Computed values

| Compound | Space group | Case | Theory | Remark | Result |
|---|---|---|---|---|---|
| monoclinic SmMoO4 | C2/c | - | HSE | 4f levels left out | calculated E_gap 1.38 eV |
| Sc2SeS2 | Immm | (011) surface, ending in S over Sc, from the bulk band edges | r²SCAN | - | surface electron affinity (EA) 4.59 eV |